DFT (r2SCAN) run on WMoIrCo in Pmmm, No. 47 finished: formation energy = -0.06 eV per atom
DFT (r2SCAN) run on SiC in Pm-3n, No. 223, (211) facet finished: specific surface energy = 1.63 J/m2; vs measured: SiC (phase not stated): mean surface energy = 2.8 J/m² (ceramic)
hybrid DFT (HSE06) run on Pd3AuTe8 in C2/m, No. 12 finished: average DOS within approximately ±0.4 eV of the Fermi level = 0.422 states/eV per atom
r2SCAN+rVV10 run on RbMnThSe3 in Cmcm, No. 63 finished: magnetic moment = 0.67 μB/atom
r2SCAN+rVV10 run on NbN (10-10) [P-6m2]/La2O2Se (01-11) [P-3m1] junction finished: shortest interatomic distance across the interface = 1.92 angstrom, interface dipole = 2.13 eV
r2SCAN + spin-orbit coupling run on Ba2GaSbO in P21/m, No. 11, hole carriers (remark: The undoped crystal's own electrons and holes change the coefficient by 10 μV/K or more up to 10¹⁹ per cm³ at 600 K and up to 10²⁰ at 900 K, and the second set's often at heavier doping and lower temperature too. Those values, of which some even have their sign reversed, hang on the gap, and on giving electrons and holes the same relaxation time. r2SCAN usually makes a gap too narrow. HSE06 gives these bands a gap of 0.51 eV) finished: thermoelectric power at 600 K and a carrier density of 1e+19 cm⁻³ = 364 μV/K, thermoelectric power at 600 K and a carrier density of 1e+20 cm⁻³ = 209 μV/K, thermoelectric power at 600 K and a carrier density of 1e+21 cm⁻³ = 52 μV/K
r2SCAN+rVV10 run on TaGe2 (10-10) [P6222]/GaP (110) [F-43m] junction (remark: this method failed a lab check: work of separation) finished: work of separation W_sep = 1.81 J/m2
hybrid DFT (HSE06) run on Pd5Ag, (010) thin film, ca. 12 Å thick, outermost palladium exchanged for platinum finished: calculated VBM–CBM gap = 0.00 eV
DFT (r2SCAN) run on Y12Ni6Pb in Im-3, No. 204, (110) facet finished: work function φ = 3.50 eV
r2SCAN with HSE06 band edges run on LaAuO in P4/nmm, No. 129, O vacancy (V_O), at the chemical potential limit most favorable to the defect (remark: The perfect crystal gains by a distortion that a defect or a carrier set off in another calculation, so it is probably unstable at 0 K, and these numbers are for the undistorted form; Its formation energy is below zero at every Fermi level, so either the crystal takes up this defect in bulk, or a competing phase that would limit it isn't listed) finished: formation energy with the Fermi level at midgap = -0.48 eV
DFT-PBEsol run on Mg2ZnS2Se in I4mm, No. 107 finished: hole effective mass (harmonic mean over directions) = 0.551 m₀, median energy of optical excitations = 5.421 eV
DFT (r2SCAN) run on Cu8AuZn4 in Pmm2, No. 25 finished: average net Bader charge per Cu atom = -0.05 e, average net Bader charge per Au atom = -0.49 e, average net Bader charge per Zn atom = 0.23 e